Computed values

r2SCAN gives Y3Rh2B2N3 (No. 139) an E_above_hull of 16 meV per atom, a cohesion energy of 6.41 eV per atom, a DOS at the Fermi level of 0.26 per eV per atom, a bare Sommerfeld coefficient of 6.0 mJ/(mol K²) and a density of 6.78 g/cc.

a learned potential, harmonic, at constant volume, without any electrons' part, on a structure that the potential relaxed and DFT didn't gives Li2ZrWO6 (No. 146) a harmonic heat capacity at 298 K by a learned potential of 187 J/(mol K).

PBEsol+DMFT gives Mo2RuCo5 (No. 38) a Sommerfeld coefficient γ of 27.024 mJ/(mol K²).

r2SCAN gives Y2W4Ni3C3 (C2/c) an E_above_hull of 88 meV per atom, a cohesion energy of 6.61 eV per atom, a DOS at the Fermi level of 0.58 per eV per atom, a bare Sommerfeld coefficient of 16.3 mJ/(mol K²), a density of 11.41 g/cc and a formation energy with SOC of -0.190 eV per atom.